First-principles data

## LiSrCeCl6 (P-31c)
r2SCAN+U results
nearest neighbours (Li–Cl): 2.61 Å
nearest neighbours (Ce–Cl): 2.77 Å
nearest neighbours (Sr–Cl): 2.92 Å

## LaCu2Al4Si (Pmm2)
r2SCAN results
nearest neighbours (Cu–Al): 2.41 Å
nearest neighbours (Cu–Si): 2.44 Å
nearest neighbours (La–Al): 3.20 Å

## AuAs4 (P2_1/c)
r2SCAN results
nearest neighbours (As–As): 2.46 Å
nearest neighbours (Au–As): 2.61 Å

## CsGdAuTe3 (Cmcm)
r2SCAN+rVV10 results
nearest neighbours (Au–Te): 2.74 Å
nearest neighbours (Gd–Te): 3.08 Å
nearest neighbours (Cs–Te): 3.79 Å

## Tl5Te3 (I4/mcm)
r2SCAN+rVV10 results
nearest neighbours (Tl–Te): 3.16 Å

## C6H6BClO2 (P21/c)
r2SCAN+rVV10 results
nearest neighbours (H–O): 0.98 Å
nearest neighbours (C–H): 1.08 Å
nearest neighbours (B–O): 1.37 Å
nearest neighbours (C–C): 1.39 Å
nearest neighbours (C–Cl): 1.73 Å

## CaPd4Ga2 (P4_2/mnm)
r2SCAN results
nearest neighbours (Pd–Ga): 2.53 Å
nearest neighbours (Ca–Ga): 3.04 Å

## In2Sn2S3 (C2/c)
r2SCAN+rVV10 results
nearest neighbours (Sn–S): 2.62 Å
nearest neighbours (In–S): 2.69 Å

## Ni4CuAl (P-1)
r2SCAN results
nearest neighbours (Ni–Al): 2.42 Å
nearest neighbours (Ni–Ni): 2.43 Å
nearest neighbours (Cu–Cu): 2.45 Å

## SrPuIrO6 (P-31c)
r2SCAN+U results
nearest neighbours (Ir–O): 1.96 Å
nearest neighbours (Pu–O): 2.15 Å
nearest neighbours (Sr–O): 2.53 Å

## YNb2Ru5B2 (Cmmm)
r2SCAN results
nearest neighbours (Ru–B): 2.21 Å
nearest neighbours (Nb–Ru): 2.67 Å
nearest neighbours (Nb–B): 2.72 Å
nearest neighbours (Y–B): 2.75 Å

## CaRhCuSi2 (I-4m2)
r2SCAN results
nearest neighbours (Cu–Si): 2.39 Å
nearest neighbours (Rh–Si): 2.39 Å
nearest neighbours (Ca–Si): 3.12 Å

## NaUBrCl4 (C2/m)
r2SCAN+U results
nearest neighbours (U–Cl): 2.57 Å
nearest neighbours (Na–Cl): 2.73 Å
nearest neighbours (U–Br): 2.88 Å

## Li3MnNbO6 (C2)
r2SCAN+U results
nearest neighbours (Mn–O): 1.89 Å
nearest neighbours (Li–O): 1.94 Å
nearest neighbours (Nb–O): 1.98 Å

## PtSbSe4 (C2/m)
r2SCAN+rVV10 results
nearest neighbours (Pt–Se): 2.52 Å
nearest neighbours (Sb–Se): 2.76 Å

## Ba8MgZn2 (C2/m)
r2SCAN results
nearest neighbours (Ba–Zn): 3.31 Å
nearest neighbours (Ba–Mg): 3.71 Å

## MgPt6Al5 (C2/m)
r2SCAN results
nearest neighbours (Pt–Al): 2.60 Å
nearest neighbours (Mg–Pt): 2.77 Å

## C18H17NO (P-1)
r2SCAN+rVV10 results
nearest neighbours (C–H): 1.08 Å
nearest neighbours (C–O): 1.23 Å
nearest neighbours (C–C): 1.34 Å
nearest neighbours (C–N): 1.37 Å

## MnFeRh14 (P4/mmm)
r2SCAN results
nearest neighbours (Rh–Rh): 2.67 Å
nearest neighbours (Fe–Rh): 2.68 Å
nearest neighbours (Mn–Rh): 2.68 Å

## ZrCrAl (Imma)
r2SCAN results
nearest neighbours (Cr–Cr): 2.62 Å
nearest neighbours (Cr–Al): 2.65 Å
nearest neighbours (Zr–Cr): 3.09 Å

## NaCaHgBi (F-43m)
r2SCAN+rVV10 results
nearest neighbours (Ca–Hg): 3.29 Å
nearest neighbours (Na–Bi): 3.29 Å
nearest neighbours (Na–Hg): 3.29 Å

## LiMnPaS4 (Imma)
r2SCAN results
nearest neighbours (Li–S): 2.50 Å
nearest neighbours (Mn–S): 2.58 Å
nearest neighbours (Pa–S): 2.59 Å

## Cs2HoTmO4 (P-3m1)
r2SCAN results
nearest neighbours (Tm–O): 2.29 Å
nearest neighbours (Ho–O): 2.31 Å
nearest neighbours (Cs–O): 3.05 Å

## Li3MnCr2Se6 (C2/m)
r2SCAN results
nearest neighbours (Cr–Se): 2.56 Å
nearest neighbours (Mn–Se): 2.60 Å
nearest neighbours (Li–Se): 2.72 Å

## Hf2Zn3Ga (Pmm2)
r2SCAN results
nearest neighbours (Zn–Zn): 2.44 Å
nearest neighbours (Zn–Ga): 2.48 Å
nearest neighbours (Hf–Zn): 2.90 Å

## CaLa2Ag2 (P4/mbm)
r2SCAN results
nearest neighbours (Ag–Ag): 3.11 Å
nearest neighbours (La–Ag): 3.24 Å
nearest neighbours (Ca–Ag): 3.40 Å

## 4M-YSeF
r2SCAN results
nearest neighbours (Y–F): 2.27 Å
nearest neighbours (Y–Se): 2.81 Å

## C15H17ClN2O (P-1)
r2SCAN+rVV10 results
nearest neighbours (H–O): 0.98 Å
nearest neighbours (H–N): 1.02 Å
nearest neighbours (C–H): 1.08 Å
nearest neighbours (C–N): 1.33 Å
nearest neighbours (C–C): 1.37 Å
nearest neighbours (H–Cl): 2.16 Å

## La5RhS4 (I4/mmm)
r2SCAN+rVV10 results
nearest neighbours (La–Rh): 2.88 Å
nearest neighbours (La–S): 2.94 Å

## MgHfP2 (R-3m)
r2SCAN results
nearest neighbours (Hf–P): 2.63 Å
nearest neighbours (Mg–P): 2.68 Å

## SrB2C2 (I4/mcm)
r2SCAN results
nearest neighbours (B–C): 1.54 Å
nearest neighbours (Sr–C): 2.88 Å

## CaAgZn2Ga2 (P-3m1)
r2SCAN results
nearest neighbours (Zn–Ga): 2.50 Å
nearest neighbours (Ag–Zn): 2.83 Å
nearest neighbours (Ca–Ga): 3.17 Å